First-principles data

compound	space group	method	result
Cr$_{2}$CsP$_{2}$	#139	GGA-PBEsol	unit cell volume (Z = 2) 222.6 Å³; volume per atom 22.26 Å³
PbTi$_{4}$P$_{6}$O$_{24}$	#148	r2SCAN+rVV10	cell volume (hexagonal axes, Z = 3) 1344 Å³; volume per atom 12.80 Å³
La$_{4}$Sr	#139	PET-OMat-S (machine-learned potential)	volume of the conventional unit cell (Z = 2) 399.3 Å³
CsSnICl2	P4/mmm	GGA-PBE	unit cell volume 201.1 Å³; number of formula units Z 1; volume per atom 40.21 Å³
Au$_{3}$Pd$_{2}$Sr$_{3}$	#63	GGA-PBEsol	unit cell volume (32 atoms) 777.0 Å³
ZnCu$_{2}$SiS$_{2}$Te$_{2}$	#5	r2SCAN+D4+SOC	cell volume (Z = 2) 345.7 Å³; volume per atom 21.61 Å³
potassium digermanate	#15	HSE	volume of the conventional unit cell (72 atoms) 1237 Å³
CdBeSn$_{4}$Pb$_{2}$Te$_{8}$	#69	r²SCAN	unit-cell volume (64 atoms) 1996 Å³
Ni$_{5}$Fe$_{4}$Mn	#83	MEAM (force field)	volume of the conventional unit cell (Z = 1) 115.4 Å³
scheelite strontium tungsten oxide	#88	HSE	volume of the conventional unit cell (Z = 4) 356.2 Å³; volume per atom 14.84 Å³
BaLiSb	#194	r2SCANh	unit cell volume (Z = 2) 192.8 Å³; volume per atom 32.14 Å³
Fe$_{2}$LaSiP	#107	HSE	unit cell volume (Z = 2) 154.9 Å³; volume per atom 15.49 Å³
In$_{2}$PAs	#8	PBE+D3(BJ)	conventional cell volume 435.6 Å³; number of formula units Z 4
CuLu$_{2}$La	#99	PET-OMat-S (machine-learned potential)	unit-cell volume 107.0 Å³; number of atoms in the cell 4
rock-salt SiC	Fm-3m	GGA-PBE	unit-cell volume (Z = 4) 66.85 Å³; volume per atom 8.356 Å³
scheelite-type potassium tetraoxotechnetate(VII)	-	SevenNet-l3i5 (machine-learned potential)	unit cell volume 440.0 Å³; number of formula units Z 4
TaHfPb$_{2}$O$_{6}$	#123	MACE-MPA-0 (machine-learned potential)	unit cell volume (10 atoms) 140.4 Å³; volume per atom 14.04 Å³
Ga$_{3}$AlPAs$_{2}$Sb	#1	SevenNet-0+D3(BJ) (machine-learned potential)	unit cell volume 186.4 Å³; number of formula units Z 1; volume per atom 23.30 Å³
TlTeS	#1	r²SCAN	unit-cell volume (Z = 2) 191.6 Å³
PdCo	P3m1	GGA-PBE	unit cell volume (4 atoms) 53.33 Å³; volume per atom 13.33 Å³
B2 GaCo	#221	AM05	cell volume V (2 atoms) 22.82 Å³
Sc$_{2}$Mn$_{2}$S$_{5}$	#82	r2SCAN+rVV10	conventional cell volume 3010 Å³; number of formula units Z 16; volume per atom 20.90 Å³
C$_{4}$O$_{2}$Se$_{4}$	#14	LDA	volume of the conventional unit cell (Z = 2) 348.6 Å³
V$_{2}$AlS$_{4}$	#119	r²SCAN	volume of the conventional unit cell 507.9 Å³; number of formula units Z 4; volume per atom 18.14 Å³